Calculated properties

Ge2TeS2Se in Cm by r²SCAN+D3(BJ) -> unit cell volume 361.7 Å³, number of formula units Z 2
MoSbO5 in P21/c by r²SCAN+rVV10 -> cell volume (28 atoms) 318.6 Å³
Ga3Sb2P in Imm2 by PBEsol -> unit cell volume (12 atoms) 304.9 Å³
GaAl5Sb3As3 in P3m1 by r²SCAN -> cell volume 313.4 Å³, number of formula units Z 1
WAg5 in R32 by AM05 -> cell volume V (hexagonal axes) 294.0 Å³, number of atoms in the cell 18
Pd4Si in Cmmm by PET-OMat-S (machine-learned potential) -> cell volume V 155.5 Å³, number of formula units Z 2
Cs2AgSiBr5Cl in I4mm by HSE03 (remark: doubtful: this method may have relaxed the cell to another structure than the given one) -> unit-cell volume 646.5 Å³, number of atoms in the cell 20
Pb2Zn4SSe5 in Cm by r²SCAN -> unit-cell volume 631.9 Å³, number of formula units Z 2, volume per atom 26.33 Å³
Y2TeSeF2 in C2/m by PBEsol -> unit-cell volume (Z = 4) 530.7 Å³
NbNi2 in I4/mmm by r²SCAN+rVV10 -> unit-cell volume (6 atoms) 77.25 Å³
DyFeSi in P4/nmm by PBEsol+U (remark: doubtful: the run may have ended in a false, metastable or unconverged electronic or spin state) -> unit cell volume (6 atoms) 106.7 Å³
RbInMo8O16 in P-1 by r²SCAN -> unit cell volume (Z = 1) 357.5 Å³, volume per atom 13.75 Å³